DFT results

- ordered Hf$_{0.5}$Zr$_{0.25}$Ti$_{0.25}$N (space group I-4m2, tetragonal): PBEsol lowest optical phonon at the zone centre (negative if imaginary) 127.3 cm⁻¹, resistivity from phonons at 300 K (in the basal plane) 17.26 μΩ cm, resistivity from phonons at 300 K (along c) 22.15 μΩ cm, electron-phonon coupling constant λ 0.824, electrons' mean free path at 300 K 4.026 nm
- 2H-ScCuO$_{2}$: PBEsol lowest optical phonon at the zone centre (negative if imaginary) 51.30 cm⁻¹, mean lattice thermal conductivity at 300 K 15.01 W/(m K), lattice thermal conductivity across the c axis at 300 K 13.35 W/(m K), lattice thermal conductivity along the c axis at 300 K 18.33 W/(m K), mean lattice thermal conductivity at 300 K with a single isotope of each element 15.20 W/(m K)